Simulation summary

DFT-r2SCAN predicts that tetragonal KSrNbTcO6 (space group P4/nmm) has a magnetic moment per formula unit of 0.00 μB.
DFT-HSE06 gives La6Ge3N2 (space group I4/mmm) a magnetic moment of 0.00 μB per formula unit.